{"formula": "S₂Sc₂Se", "sg": "Immm", "xc": "r2SCAN + SOC", "valence-band ΔSO [eV]": 0.22, "spin splitting of the valence band [meV]": 0.00, "linear spin-splitting coefficient for holes [eV Å]": 0.00, "conduction band spin-splitting energy [meV]": 0.00, "spin-splitting coefficient α for conduction electrons [eV Å]": 0.00}
{"formula": "lithium copper indium telluride LiCuIn₂Te₄", "sg": "I4̄", "xc": "r2SCAN + SOC", "valence-band ΔSO [eV]": 0.55, "spin splitting of the valence band [meV]": 0.00, "conduction band spin-splitting energy [meV]": 0.00, "spin-splitting coefficient α for conduction electrons [eV Å]": 0.11}